{"formula": "rhombohedral FeCo2Pd4", "sg": "R-3m, #166", "xc": "EAM (force field)", "cell volume (hexagonal axes) [Å³]": 282.8, "number of formula units Z": 3}
{"formula": "MgSc3Ag4", "sg": "Im-3m", "xc": "DFT (PBE)", "volume of the conventional unit cell (16 atoms) [Å³]": 319.6, "volume per atom [Å³]": 19.98}
{"formula": "monoclinic Zr3Si3N8", "sg": "Pm, #6", "xc": "DFT (PBEsol)", "cell volume V (Z = 1) [Å³]": 186.2, "volume per atom [Å³]": 13.30}
{"formula": "HfZrO4", "sg": "I41/a", "xc": "RPBE", "volume of the unit cell [Å³]": 282.6, "number of atoms in the cell": 24}
{"formula": "tetragonal TaPd5Si", "sg": "P4/mmm, #123", "xc": "PET-OMat-S (machine-learned potential)", "cell volume V (Z = 1) [Å³]": 108.8}
{"formula": "La2RuZnC", "sg": "P4/mmm", "xc": "r2SCAN meta-GGA", "conventional cell volume [Å³]": 110.9, "number of atoms in the cell": 5, "volume per atom [Å³]": 22.18}
{"formula": "Lu12AsPS8", "sg": "Amm2", "xc": "r2SCAN meta-GGA", "cell volume (Z = 2) [Å³]": 896.2}
{"formula": "Zr3V2NbN6", "sg": "P3m1", "xc": "r2SCAN meta-GGA", "conventional cell volume [Å³]": 128.5, "number of atoms in the cell": 12}
{"formula": "L12 VRh3", "xc": "PET-MAD-S 1.6 (machine-learned potential)", "volume of the unit cell (4 atoms) [Å³]": 53.68}
{"formula": "tetragonal LaCoNiAs2", "sg": "P4/nmm, #129", "xc": "SOGGA", "volume of the conventional unit cell (Z = 2) [Å³]": 161.0, "volume per atom [Å³]": 16.10}
{"formula": "trigonal Ca12N", "sg": "P-3m1, #164", "xc": "DFT (PBEsol)", "unit cell volume [Å³]": 465.1, "number of formula units Z": 1, "volume per atom [Å³]": 35.78}
{"formula": "rhombohedral Ti4V7MoO28", "sg": "R3, #146", "xc": "r2SCAN meta-GGA", "unit cell volume (hexagonal axes) [Å³]": 1904, "number of atoms in the cell": 120}